Ti2VMoSe8 (Cm) by r2SCAN+rVV10 (remark: another spin order may be lower) => net moment 1.09 μB/formula unit
VZr2TiN4 (Cmmm, orthorhombic) by AM05+SOC (remark: another spin order may be lower) => magnetic moment per formula unit 1.03 μB
RbBaPdTaO6 (F-43m, cubic) by r2SCAN+rVV10 => magnetic moment per formula unit 0.00 μB
K3Cu4F12 (P4/mmm, tetragonal) by r²SCAN => net moment 0.00 μB/formula unit
Cu3Ni2S12 (P2/m) by r2SCAN+rVV10 (remark: the magnetic order is undecided) => total magnetic moment 1.74 μB/formula unit
AuNiO2 (R-3m) by LDA+U => magnetic moment 1.33 μB per formula unit
Ti3ON (Imm2) by LDA => M_tot 0.00 μB per formula unit
Fe5Ir (Amm2, orthorhombic) by HSEsol (remark: doubtful; another spin order may be lower) => net moment 14.84 μB/formula unit